Calculations on Au2Ba4Pt (C2/m, No. 12) with r2SCAN yield a single-crystal elastic constant C11 of 36.6 GPa, a single-crystal elastic constant C12 of 15.7 GPa, a single-crystal elastic constant C13 of 18.1 GPa, a single-crystal elastic constant C22 of 39.2 GPa, a single-crystal elastic constant C23 of 20.5 GPa and a single-crystal elastic constant C33 of 31.2 GPa.
Calculations on an Ag vacancy defect in Ag2ErSe4Tb (Cmm2, No. 35) (at the defect's most favorable μ limit) with r2SCAN with HSE06 band edges yield a defect formation energy ΔHD,q (q = 0, EF = EV) of 0.69 eV and a defect formation energy ΔHD,q (q = -1, EF = EV) of 0.72 eV.
With r2SCAN, we obtain for Tutton salt Rb2Mg(SeO4)2·6H2O a single-crystal elastic constant C11 of 35.1 GPa, a single-crystal elastic constant C12 of 18.2 GPa, a single-crystal elastic constant C13 of 21.9 GPa, a single-crystal elastic constant C22 of 41.4 GPa, a single-crystal elastic constant C23 of 14.2 GPa and a single-crystal elastic constant C33 of 43.3 GPa.
Calculations on C16H24I4CuN2 (C2, No. 5) with r2SCAN (remark: doubtful: it includes the strain energy of another functional's geometry) yield an E_f of -0.2 eV per atom.
Calculations on S3Sb16Se21 (P-1, No. 2) with r2SCAN+rVV10 yield a single-crystal elastic constant C11 of 58.3 GPa, a single-crystal elastic constant C12 of 18.1 GPa, a single-crystal elastic constant C13 of 14.2 GPa, a single-crystal elastic constant C22 of 73.7 GPa, a single-crystal elastic constant C23 of 14.7 GPa and a single-crystal elastic constant C33 of 29.1 GPa.
With PBEsol, we obtain for Cr2Cu2SbS6 (C2/m) (spins up-up-down) a mean nearest-neighbor separation of 2.232 angstrom.
Calculations on Ag2Gd (I4/mmm, No. 139) with PBEsol (remark: in its own antiferromagnetic order) yield a net magnetization of 0.0 Bohr magnetons per atom.
With HSE03, we obtain for the (100) surface of Cu5Sn (Cmmm) (5.7 Å film) a WF of 4.5 eV.